Q: What does r2SCAN+SOC give for K2Cu [P6/mmm, no. 191]?
A: The volume of the conventional unit cell (3 atoms) is 107.7 Å³.

Task: estimate the r²SCAN result for PaSn4 [P4/mmm].
Answer: cell volume 259.3 Å³, number of formula units Z 2 and volume per atom 25.93 Å³

Q: What does r²SCAN give for LaCS [C2/m, no. 12]?
A: The cell volume is 269.6 Å³ and the number of formula units Z is 4.

Q: What does PBE give for GeSi2 [P3m1, no. 156]?
A: The cell volume (6 atoms) is 129.3 Å³ and the volume per atom is 21.55 Å³.

Q: What does r²SCAN give for CdSnSb2 [I-42d, no. 122]?
A: The volume of the unit cell (16 atoms) is 559.8 Å³.

Task: estimate the r²SCAN result for Hf5Ir3C [P63/mcm, no. 193].
Answer: volume of the conventional unit cell 305.6 Å³ and number of formula units Z 2

Q: What does LDA give for MgZrPtAg [F-43m, no. 216]?
A: The volume of the unit cell is 273.5 Å³ and the number of atoms in the cell is 16.

Q: What does LAK give for Gd(NO3)(OH)2 [P21, no. 4]?
A: The cell volume V is 182.0 Å³ and the number of atoms in the cell is 18.

Task: estimate the HSE06+D3 result for Ba2YInSe5 [Cmc21, no. 36].
Answer: volume of the conventional unit cell 1021 Å³, number of atoms in the cell 36 and volume per atom 28.37 Å³

Task: estimate the r2SCAN+rVV10 result for Cs2Sn2Se2S3 [P-43m, no. 215].
Answer: unit cell volume 742.5 Å³, number of atoms in the cell 18 and volume per atom 41.25 Å³

Q: What does r²SCAN give for VGe2O6 [C2/c, no. 15]?
A: The unit cell volume (Z = 4) is 452.4 Å³.

Q: What does PET-OMat-S (machine-learned potential) give for wurtzite GaN?
A: The conventional cell volume is 47.02 Å³ and the number of formula units Z is 2.

Task: estimate the HSEsol result for CsSn2Cl5 [I4/mcm, no. 140].
Answer: unit cell volume (Z = 4) 965.4 Å³

Q: What does PET-OMAD-S (machine-learned potential) give for zinc-blende SnGe?
A: The volume of the conventional unit cell (8 atoms) is 228.2 Å³ and the volume per atom is 28.52 Å³.

Task: estimate the PBEsol result for Ag2Al2STeSe2 [C2, no. 5].
Answer: conventional cell volume 391.2 Å³, number of formula units Z 2 and volume per atom 24.45 Å³

Task: estimate the MACE-MPA-0 (machine-learned potential) result for SrCaMn8As4 [P2/m, no. 10].
Answer: unit cell volume 228.7 Å³ and number of formula units Z 1

Task: estimate the SevenNet-0 (machine-learned potential) result for NbO [P4/nmm, no. 129].
Answer: volume of the unit cell (Z = 2) 45.50 Å³ and volume per atom 11.37 Å³

Task: estimate the HSE06 result for CuSbTe2 [P63mc, no. 186].
Answer: unit-cell volume (Z = 2) 227.0 Å³

Task: estimate the PBE result for ZnAl2Se4 [I-4, no. 82].
Answer: cell volume V (Z = 2) 347.9 Å³

Task: estimate the PET-OMat-S (machine-learned potential) result for PtAgSn2 [P-3m1, no. 164].
Answer: volume of the unit cell (4 atoms) 90.63 Å³

Q: What does r²SCAN give for GdAu3O6 [P-1, no. 2]?
A: The cell volume (Z = 4) is 549.6 Å³.

Q: What does r2SCAN+U give for Li4CoSiO6 [C2, no. 5]?
A: The cell volume is 186.0 Å³ and the number of atoms in the cell is 24.

Task: estimate the HSE06+D3(BJ) result for Te4Sb3AsI4 [Cm, no. 8].
Answer: volume of the unit cell (Z = 2) 802.6 Å³

Q: What does PBEsol give for Ca2CdZnSe2S2 [C2, no. 5]?
A: The volume of the conventional unit cell (16 atoms) is 435.4 Å³.

Task: estimate the r²SCAN result for Ru2CuAl3 [Cmmm].
Answer: cell volume 157.3 Å³, number of atoms in the cell 12 and volume per atom 13.11 Å³

Task: estimate the SevenNet-0 (machine-learned potential) result for Zr4AsSe2S3 [C2/m, no. 12].
Answer: cell volume (20 atoms) 452.2 Å³ and volume per atom 22.61 Å³

Q: What does r²SCAN give for Ti7Mn8Sn5 [I4/m]?
A: The unit cell volume is 668.0 Å³ and the number of formula units Z is 2.

Task: estimate the r2SCAN+rVV10 result for bcc Ni.
Answer: cell volume 20.97 Å³, number of atoms in the cell 2 and volume per atom 10.49 Å³

Task: estimate the PBE0 result for orthorhombic NdGaO3.
Answer: unit cell volume (20 atoms) 231.0 Å³

Q: What does r2SCAN+rVV10 give for GaTh2N2 [P4/nmm, no. 129]?
A: The volume of the conventional unit cell (10 atoms) is 179.8 Å³.

Task: estimate the r²SCAN result for Bi2VAsO8 [I-4, no. 82].
Answer: volume of the conventional unit cell 305.2 Å³ and number of atoms in the cell 24

Q: What does revPBE give for Li2Sc2Te3Se [R3m, no. 160]?
A: The unit cell volume (hexagonal axes) is 799.1 Å³ and the number of formula units Z is 3.